Within DFT-LDA, InSbO₃ in R3m, rhombohedral is found to have a unit-cell volume (hexagonal axes, 15 atoms) of 225.1 Å³ and a volume per atom of 15.01 Å³. Within r2SCAN meta-GGA, Co₂AgCu₂In in P-6m2, hexagonal is found to have a unit-cell volume (Z = 1) of 84.34 Å³. Within r2SCAN+rVV10, rubidium germanium bromide in R3m, rhombohedral is found to have a unit-cell volume (hexagonal axes) of 504.9 Å³, a number of atoms in the cell of 15 and a volume per atom of 33.66 Å³. Within optB86b-vdW, ZrPd₂Mg in P6₃/mmc, hexagonal is found to have a unit-cell volume (Z = 2) of 142.3 Å³. Within MS-B86bl, GaAl₃P₂Sb₂ in P-4m2, tetragonal is found to have a unit-cell volume of 198.9 Å³ and a number of formula units Z of 1. Within MACE-MPA-0 (machine-learned potential), Rb6Bi2SC4O16 in Fd-3 is found to have a unit-cell volume (Z = 8) of 4146 Å³ and a volume per atom of 17.87 Å³. YSe₂Cl₂ in C2/m, monoclinic was studied in r2SCAN+rVV10, where its unit-cell volume equals 596.8 Å³ and its number of formula units Z equals 4. Within vdW-DF2, argon in Pm-3n, cubic is found to have a unit-cell volume (8 atoms) of 289.4 Å³ and a volume per atom of 36.17 Å³. Within r2SCAN meta-GGA, MgHgZn₂Te₄ in I-42m, tetragonal is found to have a unit-cell volume of 503.5 Å³ and a number of atoms in the cell of 16. InGa₂Al₃Sb₆ in Pm, monoclinic was studied in r2SCAN meta-GGA, where its unit-cell volume equals 361.8 Å³, its number of atoms in the cell equals 12 and its volume per atom equals 30.15 Å³. Within HSE06 hybrid DFT, Ag₂In₂GeSe₆ in Cc, monoclinic is found to have a unit-cell volume (44 atoms) of 1202 Å³. spinel cadmium chromium selenide in Fd-3m, cubic was studied in optB88-vdW, where its unit-cell volume equals 1277 Å³, its number of formula units Z equals 8 and its volume per atom equals 22.80 Å³.